When CaLu7Bi8O32 (space group P1) is calculated with B3LYP, the volume is 13.1 Å³/atom.

When a Co substitutional on Ge in Ge3TeSe2 (space group P3m1) (1b site (1/3, 2/3, 0.32), under the growth conditions most favorable for the defect) is calculated with r²SCAN+rVV10 with HSE06 band edges, the formation energy with Fermi level at valence band top (charge +3) is 2.02 eV, the formation energy with Fermi level at valence band top (charge +2) is 1.46 eV, the formation energy with Fermi level at valence band top (charge +1) is 1.23 eV, the formation energy with Fermi level at valence band top (charge 0) is 1.10 eV and the formation energy with Fermi level at valence band top (charge -1) is 1.26 eV.

We ran r2SCAN meta-GGA on La2NbRh4As3 (space group P-4m2) and found that its electrons per atom (filled shells, La 5d) is 2.2, its band centre from the Fermi level (filled shells, La 5d) is -2.73 eV, its electrons per atom (filled shells, La 4f) is 0.2, its band centre from the Fermi level (filled shells, La 4f) is -1.96 eV, its electrons per atom (filled shells, Nb 4d) is 4.2 and its band centre from the Fermi level (filled shells, Nb 4d) is -2.65 eV.

We ran r2SCAN meta-GGA on KTeS3 (space group P-1) and found that its formation energy is -0.51 eV/atom.

When an O vacancy in double perovskite Sr2InNbO6 (space group P2_1/c) (reduced coordinates (0.26, 0.73, 0.46), position 4e) is calculated with r²SCAN with HSE06 band edges, the unpaired electrons (charge +2) is 0.00, the unpaired electrons (charge +1) is 1, the unpaired electrons (charge 0) is 0.00 and the unpaired electrons (charge -1) is 1.

When Hf2TaVS4Se4 (space group C2/m) is calculated with PBEsol+DMFT, the largest lasting moment of a d shell in the paramagnet is 1.964 μB, the largest instantaneous moment of a d shell is 2.389 μB and the mass enhancement of the quasiparticles is 3.467.

When Fe4AlGe (space group Pmc2_1) is calculated with r2SCAN meta-GGA, the elastic constant (C44) is 40.2 GPa, the elastic constant (C55) is 61.2 GPa and the elastic constant (C66) is 76.3 GPa.

We ran r2SCAN meta-GGA on half-Heusler TiIrAs (space group F-43m) and found that its electron effective mass is 0.45 m_e.

We ran HSE06 hybrid DFT on a Ca vacancy in antiperovskite Ca3SnO (space group Pm-3m) and found that its transition level above valence band (0/-1) is 0.00 eV, its transition level below conduction band (0/-1) is 0.37 eV, its transition level above valence band (-1/-2) is 0.01 eV and its transition level below conduction band (-1/-2) is 0.35 eV.

When Sc6Rh5Ag (space group Immm) is calculated with r2SCAN meta-GGA, the plasma frequency is 4.23 eV, the rms Fermi velocity is 4.83 ×10⁵ m/s, the resistivity times mean free path is 14.2 ×10⁻¹⁶ Ω m², the lowest plasma frequency is 3.30 eV, the highest plasma frequency is 4.66 eV and the resistivity times mean free path along best axis is 12.4 ×10⁻¹⁶ Ω m².

When KIrH2Cl8 (space group P-1) is calculated with r²SCAN+rVV10, the energy above hull is 18 meV/atom, the cohesive energy is 2.88 eV/atom, the density is 3.23 g/cm³ and the formation energy with spin-orbit coupling is -0.915 eV/atom.

We ran HISS on TaV3Au8 (space group Immm) and found that its calculated band gap is 0.00 eV.